DFT results

Calculations on Sc8BiSb2 (space group No. 12) with r²SCAN yield a convex hull distance ΔE_hull of 113 meV/atom, a cohesive energy per atom of 4.16 eV per atom, a density of states at the Fermi energy of 0.59 per eV per atom, a Sommerfeld parameter γ from the bare DOS at E_F of 15.2 mJ/(mol K²), a density ρ of 5.21 g/cm3 and a DFT+SOC formation energy of -0.546 eV per atom.
With r²SCAN, we obtain for Y2ScIr4Ga3 (space group No. 115) a convex hull distance ΔE_hull of 70 meV/atom, a cohesive energy per atom of 5.78 eV per atom, a density of states at the Fermi energy of 0.52 per eV per atom, a Sommerfeld parameter γ from the bare DOS at E_F of 12.3 mJ/(mol K²), a density ρ of 10.75 g/cm3 and a DFT+SOC formation energy of -0.833 eV per atom.
With r²SCAN, we obtain for Ba8Rh3Au2 (space group No. 12) a convex hull distance ΔE_hull of 33 meV/atom, a cohesive energy per atom of 3.40 eV per atom, a density of states at the Fermi energy of 0.54 per eV per atom, a Sommerfeld parameter γ from the bare DOS at E_F of 16.4 mJ/(mol K²), a density ρ of 5.66 g/cm3 and a DFT+SOC formation energy of -0.357 eV per atom.
With r²SCAN, we obtain for Ca2MgAuN (space group No. 123) a convex hull distance ΔE_hull of 87 meV/atom, a cohesive energy per atom of 3.60 eV per atom, a density of states at the Fermi energy of 0.48 per eV per atom, a Sommerfeld parameter γ from the bare DOS at E_F of 5.65 mJ/(mol K²), a density ρ of 5.28 g/cm3 and a DFT+SOC formation energy of -0.797 eV per atom.
Calculations on Nb2Mn3Ir (space group No. 12) with r²SCAN yield a convex hull distance ΔE_hull of 29 meV/atom, a cohesive energy per atom of 5.21 eV per atom, a density of states at the Fermi energy of 0.91 per eV per atom, a Sommerfeld parameter γ from the bare DOS at E_F of 12.84 mJ/(mol K²), a density ρ of 10.01 g/cm3 and a DFT+SOC formation energy of -0.275 eV per atom.
Calculations on Pt2RhS4 (space group Imma) with r²SCAN yield a convex hull distance ΔE_hull of 100 meV/atom, a cohesive energy per atom of 4.54 eV per atom, a density of states at the Fermi energy of 0.52 per eV per atom, a Sommerfeld parameter γ from the bare DOS at E_F of 8.54 mJ/(mol K²), a density ρ of 8.41 g/cm3 and a DFT+SOC formation energy of -0.449 eV per atom.
With r²SCAN, we obtain for CaLa2Zn6 (space group No. 191) a convex hull distance ΔE_hull of 24 meV/atom, a cohesive energy per atom of 2.44 eV per atom, a density of states at the Fermi energy of 0.59 per eV per atom, a Sommerfeld parameter γ from the bare DOS at E_F of 12.60 mJ/(mol K²) and a density ρ of 5.85 g/cm3.
Calculations on ScAgAu4 (space group No. 12) with r²SCAN yield a convex hull distance ΔE_hull of 71 meV/atom, a cohesive energy per atom of 3.85 eV per atom, a density of states at the Fermi energy of 0.40 per eV per atom, a Sommerfeld parameter γ from the bare DOS at E_F of 5.70 mJ/(mol K²), a density ρ of 14.41 g/cm3 and a DFT+SOC formation energy of -0.423 eV per atom.
With r²SCAN, we obtain for GdNi5Si3 (space group Pnma) a convex hull distance ΔE_hull of 0.0 meV/atom, a cohesive energy per atom of 5.28 eV per atom, a density of states at the Fermi energy of 0.46 per eV per atom, a Sommerfeld parameter γ from the bare DOS at E_F of 9.63 mJ/(mol K²) and a density ρ of 7.66 g/cm3.
Calculations on Ti4Ta2Nb2Mo (space group No. 2) with r²SCAN yield a convex hull distance ΔE_hull of 43 meV/atom, a cohesive energy per atom of 5.91 eV per atom, a density of states at the Fermi energy of 1.27 per eV per atom, a Sommerfeld parameter γ from the bare DOS at E_F of 26.82 mJ/(mol K²), a density ρ of 8.91 g/cm3 and a DFT+SOC formation energy of -0.012 eV per atom.
With r²SCAN, we obtain for Au8InSb2 (space group No. 2) a convex hull distance ΔE_hull of 64 meV/atom, a cohesive energy per atom of 3.18 eV per atom, a density of states at the Fermi energy of 0.31 per eV per atom, a Sommerfeld parameter γ from the bare DOS at E_F of 8.0 mJ/(mol K²), a density ρ of 13.96 g/cm3 and a DFT+SOC formation energy of 0.001 eV per atom.
With r²SCAN, we obtain for Ba2Sn2Ge (space group C2/m) a convex hull distance ΔE_hull of 114 meV/atom, a cohesive energy per atom of 3.52 eV per atom, a density of states at the Fermi energy of 0.42 per eV per atom, a Sommerfeld parameter γ from the bare DOS at E_F of 4.95 mJ/(mol K²), a density ρ of 5.66 g/cm3 and a DFT+SOC formation energy of -0.624 eV per atom.
Calculations on Sr3In4Ge4 (space group Immm) with r²SCAN yield a convex hull distance ΔE_hull of 101 meV/atom, a cohesive energy per atom of 3.18 eV per atom, a density of states at the Fermi energy of 0.30 per eV per atom, a Sommerfeld parameter γ from the bare DOS at E_F of 7.7 mJ/(mol K²) and a density ρ of 5.69 g/cm3.
With r²SCAN, we obtain for La2Ni4ZnGe3 (space group P-4m2) a convex hull distance ΔE_hull of 0.0 meV/atom, a cohesive energy per atom of 4.59 eV per atom, a density of states at the Fermi energy of 0.60 per eV per atom, a Sommerfeld parameter γ from the bare DOS at E_F of 14.0 mJ/(mol K²) and a density ρ of 7.76 g/cm3.
Calculations on La3Pd (space group No. 63) with r²SCAN yield a convex hull distance ΔE_hull of 23 meV/atom, a cohesive energy per atom of 4.40 eV per atom, a density of states at the Fermi energy of 1.24 per eV per atom, a Sommerfeld parameter γ from the bare DOS at E_F of 11.72 mJ/(mol K²) and a density ρ of 6.79 g/cm3.
Calculations on Sc2Zn6Sn3 (space group No. 189) with r²SCAN yield a convex hull distance ΔE_hull of 145 meV/atom, a cohesive energy per atom of 2.58 eV per atom, a density of states at the Fermi energy of 0.22 per eV per atom, a Sommerfeld parameter γ from the bare DOS at E_F of 5.7 mJ/(mol K²), a density ρ of 6.53 g/cm3 and a DFT+SOC formation energy of -0.156 eV per atom.
Calculations on LaPtGeSi (space group No. 63) with r²SCAN yield a convex hull distance ΔE_hull of 0.0 meV/atom, a cohesive energy per atom of 5.65 eV per atom, a density of states at the Fermi energy of 0.32 per eV per atom, a Sommerfeld parameter γ from the bare DOS at E_F of 3.00 mJ/(mol K²), a density ρ of 8.86 g/cm3 and a DFT+SOC formation energy of -1.105 eV per atom.
With r²SCAN, we obtain for Ti4MoIr3 (space group No. 139) a convex hull distance ΔE_hull of 0.0 meV/atom, a cohesive energy per atom of 6.58 eV per atom, a density of states at the Fermi energy of 0.51 per eV per atom, a Sommerfeld parameter γ from the bare DOS at E_F of 9.60 mJ/(mol K²), a density ρ of 12.01 g/cm3 and a DFT+SOC formation energy of -0.861 eV per atom.
Calculations on Na(O2)4 (space group No. 166) with r²SCAN yield a convex hull distance ΔE_hull of 19 meV/atom, a cohesive energy per atom of 2.93 eV per atom, a density of states at the Fermi energy of 0.04 per eV per atom, a Sommerfeld parameter γ from the bare DOS at E_F of 0.81 mJ/(mol K²) and a density ρ of 1.86 g/cm3.
Calculations on NaAuScTe3 (space group No. 63) with r2SCAN+rVV10 yield a convex hull distance ΔE_hull of 99 meV/atom, a cohesive energy per atom of 3.65 eV per atom, a density of states at the Fermi energy of 0.39 per eV per atom, a Sommerfeld parameter γ from the bare DOS at E_F of 5.46 mJ/(mol K²), a density ρ of 6.58 g/cm3 and a DFT+SOC formation energy of -0.869 eV per atom.
With r²SCAN, we obtain for ordered Ba0.25Sr0.75Al2 (space group No. 156) a convex hull distance ΔE_hull of 59 meV/atom, a cohesive energy per atom of 3.25 eV per atom, a density of states at the Fermi energy of 0.43 per eV per atom, a Sommerfeld parameter γ from the bare DOS at E_F of 3.03 mJ/(mol K²) and a density ρ of 3.51 g/cm3.
Calculations on Ti2RhSi2 (space group C2/m) with r²SCAN yield a convex hull distance ΔE_hull of 59 meV/atom, a cohesive energy per atom of 5.70 eV per atom, a density of states at the Fermi energy of 0.67 per eV per atom, a Sommerfeld parameter γ from the bare DOS at E_F of 7.85 mJ/(mol K²) and a density ρ of 5.72 g/cm3.
Calculations on Fe3Co4Rh (space group No. 123) with r²SCAN yield a convex hull distance ΔE_hull of 34 meV/atom, a cohesive energy per atom of 4.93 eV per atom, a density of states at the Fermi energy of 0.72 per eV per atom, a Sommerfeld parameter γ from the bare DOS at E_F of 13.52 mJ/(mol K²) and a density ρ of 8.94 g/cm3.
With r²SCAN, we obtain for Hf6CuSn2 (space group P-62m) a convex hull distance ΔE_hull of 0.0 meV/atom, a cohesive energy per atom of 5.72 eV per atom, a density of states at the Fermi energy of 0.70 per eV per atom, a Sommerfeld parameter γ from the bare DOS at E_F of 14.76 mJ/(mol K²), a density ρ of 12.11 g/cm3 and a DFT+SOC formation energy of -0.320 eV per atom.
With r²SCAN, we obtain for NpZn3P3 (space group No. 194) a convex hull distance ΔE_hull of 0.0 meV/atom, a cohesive energy per atom of 3.39 eV per atom, a density of states at the Fermi energy of 0.07 per eV per atom, a Sommerfeld parameter γ from the bare DOS at E_F of 1.12 mJ/(mol K²), a density ρ of 6.38 g/cm3 and a DFT+SOC formation energy of -0.660 eV per atom.
Calculations on La3Ni2Zn (space group No. 14) with r²SCAN yield a convex hull distance ΔE_hull of 24 meV/atom, a cohesive energy per atom of 4.03 eV per atom, a density of states at the Fermi energy of 0.74 per eV per atom, a Sommerfeld parameter γ from the bare DOS at E_F of 10.50 mJ/(mol K²) and a density ρ of 7.20 g/cm3.
Calculations on ScCo4Sb2 (space group No. 136) with r²SCAN yield a convex hull distance ΔE_hull of 209 meV/atom, a cohesive energy per atom of 4.14 eV per atom, a density of states at the Fermi energy of 0.50 per eV per atom, a Sommerfeld parameter γ from the bare DOS at E_F of 8.26 mJ/(mol K²), a density ρ of 7.94 g/cm3 and a DFT+SOC formation energy of -0.136 eV per atom.
Calculations on AgSnSeS (space group No. 99) with r2SCAN+rVV10 yield a convex hull distance ΔE_hull of 102 meV/atom, a cohesive energy per atom of 3.38 eV per atom, a density of states at the Fermi energy of 0.30 per eV per atom, a Sommerfeld parameter γ from the bare DOS at E_F of 2.88 mJ/(mol K²), a density ρ of 6.13 g/cm3 and a DFT+SOC formation energy of -0.267 eV per atom.
With r²SCAN, we obtain for DyNiGa (space group No. 62) a convex hull distance ΔE_hull of 0.0 meV/atom, a density of states at the Fermi energy of 0.57 per eV per atom, a Sommerfeld parameter γ from the bare DOS at E_F of 4.05 mJ/(mol K²) and a density ρ of 9.16 g/cm3.
With r²SCAN, we obtain for CuCrVS4 (space group No. 74) a convex hull distance ΔE_hull of 4 meV/atom, a cohesive energy per atom of 4.36 eV per atom, a density of states at the Fermi energy of 0.33 per eV per atom, a Sommerfeld parameter γ from the bare DOS at E_F of 5.46 mJ/(mol K²) and a density ρ of 4.10 g/cm3.
With r²SCAN, we obtain for Ta4AlP (space group No. 124) a convex hull distance ΔE_hull of 71 meV/atom, a cohesive energy per atom of 6.96 eV per atom, a density of states at the Fermi energy of 0.46 per eV per atom, a Sommerfeld parameter γ from the bare DOS at E_F of 6.54 mJ/(mol K²), a density ρ of 13.32 g/cm3 and a DFT+SOC formation energy of -0.506 eV per atom.
With r²SCAN, we obtain for LaAg3Au (space group No. 107) a convex hull distance ΔE_hull of 56 meV/atom, a cohesive energy per atom of 3.52 eV per atom, a density of states at the Fermi energy of 0.41 per eV per atom, a Sommerfeld parameter γ from the bare DOS at E_F of 4.80 mJ/(mol K²), a density ρ of 9.84 g/cm3 and a DFT+SOC formation energy of -0.334 eV per atom.